Computed values

[r2SCAN] tetragonal Sn2Ni4Ca (I4/mcm), neutral vacancy on the Sn sublattice (VSn), Sn-rich conditions (remark: ends as Ni on Sn's site beside a vacancy of Ni): unrelaxed formation energy = 3.67 eV
[r2SCAN+U] MnF2 (Pbcn), at 300 K: median free path (heat carriers) = 11 nm, median speed (heat carriers) = 2.3 km/s, median lifetime (heat carriers) = 4.5 ps